{"compound": "trigonal La₃N₂S", "space_group": "No. 164", "system": "v_S (q = 0) defect, supercell of 24 atoms", "method": "r²SCAN", "density of states within about 0.4 eV of the Fermi energy [states/eV per atom]": 0.379}